DFT results

With DFT-r2SCAN, we obtain for CuCr4TiSe8 (space group F-43m) an energy above hull of 33 meV/atom, a cohesive energy of 3.89 eV/atom, a states at Fermi level of 0.40 per eV per atom, an unenhanced Sommerfeld coefficient of 13.2 mJ/(mol K²) and a density of 5.38 g/cm³.
Calculations on orthorhombic BaMg10Al2 (space group Fmmm) with DFT-r2SCAN yield an energy above hull of 13 meV/atom, a cohesive energy of 2.09 eV/atom, a states at Fermi level of 0.40 per eV per atom, an unenhanced Sommerfeld coefficient of 12.2 mJ/(mol K²) and a density of 2.32 g/cm³.
With DFT-r2SCAN, we obtain for hexagonal Hf3Zr3FeGa2 (space group P-62m) an energy above hull of 35 meV/atom, a cohesive energy of 5.52 eV/atom, a states at Fermi level of 1.10 per eV per atom, an unenhanced Sommerfeld coefficient of 23.31 mJ/(mol K²), a density of 9.45 g/cm³ and a formation energy with spin-orbit coupling of -0.357 eV/atom.
With DFT-r2SCAN, we obtain for monoclinic MgPdAu (space group Cm) an energy above hull of 13 meV/atom, a cohesive energy of 3.66 eV/atom, a states at Fermi level of 0.23 per eV per atom, an unenhanced Sommerfeld coefficient of 1.65 mJ/(mol K²), a density of 11.15 g/cm³ and a formation energy with spin-orbit coupling of -0.589 eV/atom.
With DFT-r2SCAN, we obtain for tetragonal PrPdIn2 (space group I4mm) an energy above hull of 7 meV/atom, a states at Fermi level of 0.44 per eV per atom, an unenhanced Sommerfeld coefficient of 4.16 mJ/(mol K²) and a density of 8.54 g/cm³.
With DFT-r2SCAN, we obtain for rhombohedral CaAg4Sb2 (space group R-3m) an energy above hull of 22 meV/atom, a cohesive energy of 2.99 eV/atom, a states at Fermi level of 0.13 per eV per atom, an unenhanced Sommerfeld coefficient of 2.17 mJ/(mol K²), a density of 7.58 g/cm³ and a formation energy with spin-orbit coupling of -0.323 eV/atom.
With DFT-r2SCAN, we obtain for ZrV2 (space group P63/mmc) an energy above hull of 48 meV/atom, a cohesive energy of 4.96 eV/atom, a states at Fermi level of 1.14 per eV per atom, an unenhanced Sommerfeld coefficient of 8.04 mJ/(mol K²) and a density of 6.28 g/cm³. When ZrV2 (Fd-3m) is measured, the density is 6.4 g/cm³. When ZrV2 (Laves phase, Fd-3m) is measured, the Sommerfeld coefficient is 49.5 mJ/(mol K²).
With DFT-r2SCAN, we obtain for NiRu3P2 (space group Pmc21) an energy above hull of 112 meV/atom, a cohesive energy of 5.47 eV/atom, a states at Fermi level of 0.77 per eV per atom, an unenhanced Sommerfeld coefficient of 10.92 mJ/(mol K²) and a density of 9.31 g/cm³.
With r²SCAN+U, we obtain for cubic Sr4NiRu3O12 (space group Im-3m) an energy above hull of 35 meV/atom, a states at Fermi level of 0.33 per eV per atom, an unenhanced Sommerfeld coefficient of 15.6 mJ/(mol K²) and a density of 6.19 g/cm³.
Calculations on orthorhombic PdPtGe4 (space group Pnc2) with DFT-r2SCAN yield an energy above hull of 84 meV/atom, a cohesive energy of 4.44 eV/atom, a states at Fermi level of 0.25 per eV per atom, an unenhanced Sommerfeld coefficient of 3.60 mJ/(mol K²), a density of 9.10 g/cm³ and a formation energy with spin-orbit coupling of -0.218 eV/atom.
Calculations on orthorhombic La3MgAg (space group Cmcm) with DFT-r2SCAN yield an energy above hull of 57 meV/atom, a cohesive energy of 3.38 eV/atom, a states at Fermi level of 0.96 per eV per atom, an unenhanced Sommerfeld coefficient of 11.30 mJ/(mol K²) and a density of 5.81 g/cm³.
With DFT-r2SCAN, we obtain for orthorhombic EuGe2 (space group Cmmm) an energy above hull of 54 meV/atom, a cohesive energy of 3.87 eV/atom, a states at Fermi level of 0.45 per eV per atom, an unenhanced Sommerfeld coefficient of 3.21 mJ/(mol K²) and a density of 6.97 g/cm³. As measured, EuGe2 (hexagonal, EuGe2 type, P-3m1) has a density of 6.67 g/cm³ (pycnometry).
With DFT-r2SCAN, we obtain for BaIn2 (space group Imma) an energy above hull of 0.0 meV/atom, a cohesive energy of 2.93 eV/atom, a states at Fermi level of 0.19 per eV per atom, an unenhanced Sommerfeld coefficient of 1.32 mJ/(mol K²) and a density of 6.23 g/cm³.
With DFT-r2SCAN, we obtain for YMg2Pd3 (space group P4/mmm) an energy above hull of 43 meV/atom, a cohesive energy of 4.05 eV/atom, a states at Fermi level of 0.42 per eV per atom, an unenhanced Sommerfeld coefficient of 6.00 mJ/(mol K²) and a density of 7.14 g/cm³.
Calculations on tetragonal SrRhPd2B (space group P4/mmm) with DFT-r2SCAN yield an energy above hull of 93 meV/atom, a cohesive energy of 4.83 eV/atom, a states at Fermi level of 0.20 per eV per atom, an unenhanced Sommerfeld coefficient of 2.40 mJ/(mol K²) and a density of 8.62 g/cm³.
Calculations on tetragonal CsOsIrP2 (space group I-4m2) with DFT-r2SCAN yield an energy above hull of 0.0 meV/atom, a cohesive energy of 5.22 eV/atom, a states at Fermi level of 0.22 per eV per atom, an unenhanced Sommerfeld coefficient of 2.60 mJ/(mol K²), a density of 8.41 g/cm³ and a formation energy with spin-orbit coupling of -0.648 eV/atom.